Formula & Space group & Case & Method & Remark & Result \\
\hline
In₂TeO₆ & P321 & Sb-for-Te substitution, 1a (0, 0, 0) & DD-RSH-CAM & further charges may be stable & transition level ε(1−/0) measured from the VBM 1.98 eV; transition level ε(1−/0) measured down from the CBM 2.45 eV \\
Ca₂ZnN₂ & I4/mmm & Ca-on-Zn antisite & r2SCAN with HSE06 band edges & - & transition level ε(0/1+) measured from the VBM 0.34 eV; transition level ε(0/1+) measured down from the CBM 1.30 eV \\
Sr₃Ga₄O₉ & P1̄ & H interstitial defect & DD-RSH-CAM & - & transition level ε(1−/1+) measured from the VBM 5.36 eV; transition level ε(1−/1+) measured down from the CBM 1.40 eV \\
sphalerite ZnTe & - & Hf-for-Zn substitution & HSE06 & - & transition level ε(1+/2+) measured from the VBM 1.00 eV; transition level ε(1+/2+) measured down from the CBM 1.32 eV; transition level ε(0/1+) measured from the VBM 1.70 eV; transition level ε(0/1+) measured down from the CBM 0.62 eV; transition level ε(1−/0) measured from the VBM 2.21 eV; transition level ε(1−/0) measured down from the CBM 0.11 eV \\
Ba2YAlSe5 & P-1 & Zr on Y's site & DD-RSH-CAM & further charges may be stable & transition level ε(0/1+) measured from the VBM 2.41 eV; transition level ε(0/1+) measured down from the CBM 0.63 eV \\
ZrOS & P2₁3 & F-for-S substitution & DD-RSH-CAM & - & transition level ε(0/1+) measured from the VBM 3.79 eV; transition level ε(0/1+) measured down from the CBM 0.05 eV \\
AgCu₂TaSe₄ & P4̄2m & F-for-Se substitution & HSE06 & - & transition level ε(0/1+) measured from the VBM 1.62 eV; transition level ε(0/1+) measured down from the CBM 0.69 eV; transition level ε(1−/0) measured from the VBM 1.74 eV; transition level ε(1−/0) measured down from the CBM 0.57 eV \\
Cu2HgSiTe3S & Cm & La on Hg's site & HSE06 & - & transition level ε(0/1+) measured from the VBM 0.78 eV; transition level ε(0/1+) measured down from the CBM 0.01 eV \\